First-principles data

Formula	Symmetry	Case	Method	Result
tetragonal Hf1 Mg1 N2	I41/amd	substitutional sulfur impurity at the nitrogen site, defect formation energy minimized over growth conditions	r2SCAN with HSE06 band edges	E_f(q = +1, EF = E_VBM) 0.44 eV; E_f(q = 0, EF = E_VBM) 2.22 eV
NaVSi2O6	C2/c	-	r2SCAN+U shifted to the HSE06 gap	refractive index at 589 nm for light polarized nearly perpendicular to the ab plane 1.70; real part of the refractive index for E ∥ b at 589 nm 1.76; index of refraction at 7° to the a-axis for a wavelength of 589 nm 1.76
tetragonal In3 Te1	I4/mmm	-	r2SCAN+rVV10	atomic volume 28.5 Å^3/atom
monoclinic H7 Na3 Si1	C2/m	-	r2SCAN shifted to the HSE06 gap	threshold energy for direct absorption of 1 per micrometer 4.35 eV; calculated optical absorption onset relative to Eg 0.86 eV; threshold energy for direct absorption of 10 per micrometer 4.85 eV; linear absorption coefficient (direct transitions, 589 nm) 0.00 per μm; η_max of an ideal 0.5 μm thick solar cell (direct transitions only) 0.0 %